With DFT-r2SCAN, we obtain for Sr2Au3ZnAl4 (space group P-4m2) a unscreened plasma energy of free electrons of 5.17 eV, a least unscreened plasma energy over polarisations of 3.72 eV, a lowest plasmon of 12.19 eV, a plasmonic quality −ε1/ε2 at 633 nm of 0.63, a sunlight absorbed by an opaque piece of 32 % and a daylight through a 10 nm film of 30 %. With PET-OMat-S (machine-learned potential), we obtain for ScPtPd2 (space group P4/mmm) an energy of formation of -0.92 eV per atom.